Calculated properties

crystal, space group, system, method, result
wurtzite GaN, P63mc, Ge on Ga's site next to In on Ga's site, HSE06, E_bind for Ge_{Ga}^+1 + In_{Ga}^0 → (Ge_{Ga}-In_{Ga})^+1 (> 0 is attractive) 0.04 eV
RbSc(SeO3)2, P63mc, -, r2SCAN, maximum longitudinal piezoelectric coefficient e33* 0.42 C/m²; piezoelectric coefficient d33 maximized over crystal orientation 17.0 pC/N; maximum shear piezoelectric coefficient d 25.2 pC/N; absolute hydrostatic piezoelectric constant dh 14.3 pC/N; maximum longitudinal piezoelectric voltage coefficient g33* 308 mV m/N; maximum thickness-mode electromechanical coupling coefficient k_t² 11.1 %
Pt2Ge3, "P21/c, No. 14", spin polarisation off, r2SCAN, mean atomic volume 17.6 Å^3/atom
AlZr2Si2, "C2/c, No. 15", -, r2SCAN, density of electronic states at εF 0.42 per eV per atom
IrCo6, "C2/m, No. 12", -, r2SCAN, crystallographic density Dx 11.20 g/cm³; energy of cohesion 5.05 eV atom⁻¹; DOS(EF) 0.68 per eV per atom
Ag5Mg2Li5 (100), "C2/m, No. 12", -, r2SCAN, WF 3.00 eV
CuRu6P4, "P-6m2, No. 187", -, r2SCAN, ρλ figure of merit along the worst transport axis 37.5 ×10⁻¹⁶ Ω m²
TiPoTe, P3m1, -, r2SCAN+rVV10, magnetic moment 0.00 μ_B/atom